compound	symmetry	case	method	remark	result
double perovskite LiLa2RuO6	-	-	DFT-r2SCAN	-	density ρ 6.51 g/cc; energy relative to the most stable decomposition products -51 meV atom⁻¹; energy of cohesion 5.99 eV per atom
LaIrPt	Imma, orthorhombic	-	DFT-r2SCAN	-	reflectivity (450 nm) 52 %; reflectivity (550 nm) 59 %; reflectivity (633 nm) 64 %; reflectivity (650 nm) 65 %
HfNb4O8	P63/mmc	-	DFT-HSE06	-	formation energy from the elements -2.7 eV per atom
SrS(100) [Fm-3m]/SrNiF6(11-20) [R-3m] interface	-	-	r²SCAN+rVV10	-	W_sep 1.15 J m-2; shortest nearest-neighbor distance across the interface 2.32 Å; interface dipole (ID) -2.92 eV
Mn2GaCr3S8	R-3m, rhombohedral	-	DFT-r2SCAN	-	maximum phonon frequency 384 cm-1; zone-center wavenumber νLO of the highest longitudinal mode 378 cm-1; DOS-weighted average phonon frequency ωav 237 cm-1; TD derived from the average phonon frequency 455 K; width of the widest forbidden frequency range between phonon bands 0 cm-1; zero-point vibrational energy 44.1 meV atom⁻¹
BiNbO4	P-1	F on O's site, site 2i at 0.46 0.17 0.86, in the growth that favours it most	r²SCAN with HSE06 band edges	further charges may be stable	E_form at the VBM (q = +1) -2.27 eV; E_form at the VBM (q = 0) 1.04 eV
YCdTl	P-62m, hexagonal	NM calculation	DFT-r2SCAN	-	formation energy from the elements -0.4 eV per atom
Hf3Ge2	P4/mbm, tetragonal	at 600 kelvin	DFT-r2SCAN	metallic, and in good metals electrons carry most of the heat; by r2SCAN, their part is 16 W/(m K) at 300 K; the lattice part leaves out scattering by electrons, so may be too high	κ_lat 5.8 W/(m K); κL (isotopically pure) 5.8 W/(m K); phonon thermal conductivity κph in grains of size 100 nm 3.9 W/(m K); lattice thermal diffusivity 2.6 mm²/s; constant-volume heat capacity 2.18 MJ/(m³ K); mode-heat-capacity-weighted average anharmonic linewidth as a percentage of frequency 0.98
Hg2TeI2	P212121, orthorhombic	-	r²SCAN+rVV10	-	formation energy from the elements -0.3 eV per atom
BaY6Si3B6O24F2	P3m1, trigonal	-	DFT-r2SCAN	-	formation energy from the elements -3.4 eV per atom
BiTaF8	P21/m, monoclinic	conduction-band electrons	HSE06 + SOC	-	thermopower at 600 K for a doping level of 1e+18 cm⁻³ -724 μV/K; thermopower at 600 K for a doping level of 1e+19 cm⁻³ -526 μV/K; thermopower at 600 K for a doping level of 1e+20 cm⁻³ -328 μV/K; thermopower at 600 K for a doping level of 1e+21 cm⁻³ -137 μV/K
Ba2SrReO6	R-3, rhombohedral	-	DFT-r2SCAN	-	Curie temperature (Tc) 42 K; T_MFA 72 K; Curie-Weiss temperature θCW 72 K; magnon band width 77 meV
V3Ni4Pt	I4/mmm, tetragonal	-	DFT-r2SCAN	-	V 3d PDOS at EF (states/eV/V atom) 1.21; Ni 3d PDOS at EF (states/eV/Ni atom) 0.67; Pt 5d PDOS at EF (states/eV/Pt atom) 0.43
KSrPuCl6	P-31c	-	r²SCAN+rVV10	-	calculated minimum direct band gap 1.13 eV; calculated band gap in the presence of spin-orbit coupling 0.99 eV
Ag3PuBr7	Cm, monoclinic	-	r²SCAN+rVV10	-	calculated minimum direct band gap 0.25 eV; calculated band gap in the presence of spin-orbit coupling 0.48 eV
Cu3Au-type Ni3In	-	-	r²SCAN + SOC	-	orbital magnetic moment of nickel with spins along the a axis 0.022 μB
La3Pt2Sn3	Cmcm	-	DFT-r2SCAN	-	ε′(633 nm) 4.9; Im(ε) at 633 nm 19
Ru4ZnAl5	P4/mmm, tetragonal	-	DFT-r2SCAN	-	electric field gradient Vzz at Zn -6.16 ×10²¹ V/m²; quadrupole asymmetry parameter for zinc 0.00; absolute value of the nuclear quadrupole coupling constant of zinc 18.2 MHz; highest Zn NQR frequency 5.45 MHz
C5H7ON3S·3H2O	P-1, triclinic	substitutional B impurity at the C site	the study of a defect (r²SCAN+rVV10, along one configuration coordinate)	-	defect emission linewidth (FWHM) at T = 300 K 0.69 eV; HR factor of the defect 3.6
SrCaNi2In4	Amm2, orthorhombic	-	DFT-r2SCAN	-	elastic shear modulus 31.3 GPa; Young's modulus of elasticity 79.2 GPa; Poisson's ratio 0.27; density ρ 6.55 g/cc; bulk modulus 53.8 GPa; elastic anisotropy index Aᵁ 0.72
Ir5Al6	Immm, orthorhombic	-	DFT-r2SCAN	-	elastic tensor component C44 109 GPa; elastic tensor component C55 92.1 GPa; elastic tensor component C66 113 GPa
Zr2Se3	C2/m, monoclinic	-	DFT-r2SCAN	-	density ρ 5.99 g/cc; energy relative to the most stable decomposition products 12 meV atom⁻¹; energy of cohesion 5.37 eV per atom; density of states at the Fermi level 0.50 per eV per atom
Y3FeAl3Sn2	P-62m, hexagonal	-	DFT-PBEsol	-	formation energy from the elements -0.6 eV per atom
InN(10-10) [P63mc]/BN(110) [F-43m] interface	-	-	r²SCAN+rVV10	-	W_sep 1.19 J m-2; shortest nearest-neighbor distance across the interface 1.59 Å; interface dipole (ID) -1.27 eV